formula; space group; case; functional; result
tetragonal MgAg₂SiS₄; I-4; magnesium-on-silicon antisite defect; r2SCAN with HSE06 band edges; "(0/−1) thermodynamic transition level above the valence band edge 0.89 eV; (0/−1) thermodynamic transition level below the conduction band edge 2.04 eV; (−1/−2) thermodynamic transition level above the valence band edge 1.39 eV; (−1/−2) thermodynamic transition level below the conduction band edge 1.54 eV"
Mg2SnSiP4; Pc; -; hybrid DFT (HSE06); "calculated minimum direct band gap 2.55 eV; calculated band gap in the presence of spin-orbit coupling 2.28 eV"